Simulation summary

crystal  symmetry  case  theory  result
La2InGe2  P4/mbm  -  r²SCAN  N(E_F) 0.47 per eV per atom
GdSeI  Pmmn  -  r2SCAN+rVV10  magnetic moment per atom 0.00 μ_B/atom
AgScW2O8  P1  -  r²SCAN  ΔE_hull 50 meV/atom; cohesive energy (E_coh) 6.16 eV per atom; volumetric mass density 7.05 g/cm3; spin-orbit-corrected formation energy per atom -2.350 eV per atom
Cr3Ru  P4/mmm  -  r²SCAN  reflectivity at 450 nm 61 %; reflectivity at 550 nm 59 %; reflectivity at 633 nm 58 %; reflectivity at 650 nm 58 %
K2(OH)Br  P21/m  F on O's site  r2SCAN with HSE06 band edges  E(+1/-1) - E_VBM 3.69 eV; E_CBM - E(+1/-1) 1.48 eV
NaPr2(SO4)2F3  C2/c  -  r²SCAN  conduction-band Fröhlich electron–phonon coupling constant 8.81; Fröhlich α (holes) 14.6; averaged LO-phonon energy E_LO 51 meV
post-perovskite MgGeO3  Cmcm  (001) surface, ending in half a plane of MgO over O, from the bulk band edges  HSE06  VBM depth below vacuum 10.62 eV
Ba2YbOsO6  Fm-3m  -  r²SCAN  atomic volume 14.4 Å³/atom
AgBi7Sb24Se48  Cm  -  r2SCAN+rVV10  rigidity modulus 8 GPa; Young's modulus of elasticity 21 GPa
Ba2PbSc4O9  R-3m  -  r²SCAN  hole effective mass m_h* harmonically averaged over directions 1.404 m_0
Pt5GaP  P4/mmm  n-type conduction  HSE06 + spin-orbit coupling  maximum PF/τ at 300 K 0.26 ×10¹⁰ W/(m K² s); maximum PF/τ at 600 K 1.0 ×10¹⁰ W/(m K² s); maximum PF/τ at 900 K 2.4 ×10¹⁰ W/(m K² s)
ZrTi6Sn4  R-3m  -2% (0001) biaxial strain  PET-MAD-S 1.6 (machine-learned potential)  strain energy 11.87 meV/atom; average in-plane normal stress (+ tensile, − compressive) -5.130 GPa